monoclinic YLiCl4 in No. 12, [010] axis strained uniaxially by +1%; PET-OMat-S+D3(BJ) (machine-learned potential); wavenumber of the lowest-lying optical phonon at the Brillouin zone centre (negative if imaginary) 73.36 cm-1
TiIr3/6H-SiC(000-1) Schottky junction; r²SCAN; interface energy 1.12 J/m^2